Simulation summary

At the r2SCAN meta-GGA level, Sc$_3$Ir$_6$Si$_5$ (Pmmn) shows a conventional cell volume of 422.2 Å³ and a number of formula units Z of 2.
According to DFT (PBEsol), Rb2Tl3AgO2S (Pmm2) has a conventional cell volume (Z = 1) of 258.6 Å³.
According to r2SCAN meta-GGA, Hg$_3$AsS$_4$Br (P6$_3$mc) has a conventional cell volume (18 atoms) of 469.6 Å³.
According to DFT (PBEsol), TaRhPtZn (I$\bar{4}$m2) has a conventional cell volume of 117.1 Å³, a number of atoms in the cell of 8 and a volume per atom of 14.64 Å³.
According to r2SCAN meta-GGA, NaAcPdO$_3$ (Immm) has a conventional cell volume of 336.5 Å³ and a number of formula units Z of 4.
According to DFT (PBEsol), lacunar spinel GaV$_4$Se$_8$ (F$\bar{4}$3m) has a conventional cell volume of 1016 Å³ and a number of formula units Z of 4.
At the r2SCAN meta-GGA level, Cs$_2$BeAlTiO$_4$(AsO$_4$) (P2$_1$) shows a conventional cell volume of 467.3 Å³ and a number of formula units Z of 2.
At the r2SCAN meta-GGA level, AlMo4N6 (P-31m) shows a conventional cell volume (22 atoms) of 220.9 Å³.
According to HSE06 hybrid DFT, Zr3Ti2Ag (P4/mmm) has a conventional cell volume of 121.7 Å³ and a number of formula units Z of 1.
At the r2SCAN meta-GGA level, Ag2BaSiTe4 (I222) shows a conventional cell volume (16 atoms) of 517.3 Å³.
At the r2SCANh level, CoF$_3$ (C222$_1$) shows a conventional cell volume of 179.5 Å³ and a number of atoms in the cell of 16.
According to PET-OMat-S (machine-learned potential), Al$_4$PAs$_2$Sb (Pmm2) has a conventional cell volume of 194.9 Å³ and a number of formula units Z of 1.